Computed values

Q: What does DFT (r2SCAN) give for Mg2PdIn8 (P4/mmm)?
A: The Pd 4d projected DOS at the Fermi level (states/eV per Pd atom) is 0.18, the In 5s projected DOS at the Fermi level (states/eV per In atom) is 0.12 and the In 5p projected DOS at the Fermi level (states/eV per In atom) is 0.31.